BaCoN (Pnma) / r2SCAN meta-GGA / unit cell volume (60 atoms) 1242 Å³ / volume per atom 20.70 Å³
Pb2SeS3 (Pm) / DFT (PBEsol) / unit cell volume 162.8 Å³ / number of formula units Z 1
ZnGeO3 (Ibam) / MACE-MPA-0 (machine-learned potential) / volume of the unit cell (40 atoms) 585.4 Å³
Na2HgSnSe4 (I-4) / HSE06 hybrid DFT / unit cell volume (Z = 2) 499.5 Å³
Bi2Sb2TeSe5 (P-1) / r²SCAN+rVV10 / unit cell volume (40 atoms) 1218 Å³
KLaFeAmO6 (F-43m) / r²SCAN+U / volume of the conventional unit cell (40 atoms) 540.4 Å³ / volume per atom 13.51 Å³
Hf2WNi (P4/mmm) / SevenNet-l3i5 (machine-learned potential) / conventional cell volume (4 atoms) 68.82 Å³
NaSr2AcTe2Se2 (P2/m) / DFT-LDA / unit cell volume (Z = 1) 253.3 Å³
fcc palladium / DFT (PBEsol) / cell volume V (4 atoms) 58.11 Å³ / volume per atom 14.53 Å³
TiNiZn2 (Fm-3m) / r2SCAN meta-GGA / volume of the conventional unit cell (16 atoms) 209.8 Å³
La3MgN (Pm-3m) / r2SCAN meta-GGA / unit-cell volume 139.2 Å³ / number of formula units Z 1 / volume per atom 27.84 Å³
Cu2HfRuS5 (Pmn2_1) / r²SCAN+rVV10 / unit cell volume 1209 Å³ / number of formula units Z 8
Ti2GeO6 (C222) / DFT (PBE) / volume of the conventional unit cell (Z = 2) 346.2 Å³
Lu2SbAs (R-3m) / DFT (PBEsol) / cell volume V (hexagonal axes) 292.7 Å³ / number of atoms in the cell 12
MgCo2Cd (P4/mmm) / MACE-MPA-0 (machine-learned potential) (remark: not the ground state) / volume of the unit cell 59.75 Å³ / number of formula units Z 1 / volume per atom 14.94 Å³
ScMnCo4Sn2 (I4_1/amd) / DFT (PBEsol) / volume of the conventional unit cell 434.2 Å³ / number of atoms in the cell 32